Task: estimate the DFT (r2SCAN) result for MoIr2Co (space group #40) (remark: other calculations of this phase find no net moment).
Answer: total magnetic moment per formula unit 1.35 μB

Task: estimate the DFT-PBEsol result for NbMnRuAl (space group #216) (remark: other calculations of this phase find no net moment).
Answer: total magnetic moment per formula unit 0.91 μB

Task: estimate the optB86b-vdW result for Rh3Te4 (space group C2/m).
Answer: total magnetic moment per formula unit 0.00 μB

Task: estimate the hybrid DFT (HSE06) result for RuAu3 (space group #187) (remark: another spin order may be lower).
Answer: total magnetic moment per formula unit 2.00 μB

Task: estimate the DFT-PBE result for Cs2NaGaSb2 (space group #72).
Answer: total magnetic moment per formula unit 0.00 μB

Task: estimate the HSEsol result for AgCuB2S4 (space group #146).
Answer: total magnetic moment per formula unit 0.00 μB

Task: estimate the DFT (r2SCAN) result for LiCa2PuO6 (space group P21/c).
Answer: total magnetic moment per formula unit 1.0 μB

Task: estimate the DFT (r2SCAN) result for Sc6HfIn5 (space group #71).
Answer: total magnetic moment per formula unit 2.76 μB

Q: What does r²SCAN+rVV10 give for Sr2Sb2O2Se3 (space group #15)?
A: The total magnetic moment per formula unit is 0.00 μB.

Q: What does r²SCAN+rVV10 give for K5Ba2P3 (space group #194)?
A: The total magnetic moment per formula unit is 0.00 μB.

Task: estimate the DFT (r2SCAN) result for Rb4K2Ni2O5 (space group #136).
Answer: total magnetic moment per formula unit 0.00 μB

Task: estimate the DFT-PBE result for La3Eu4Rh4Te5 (space group #166).
Answer: total magnetic moment per formula unit 27.64 μB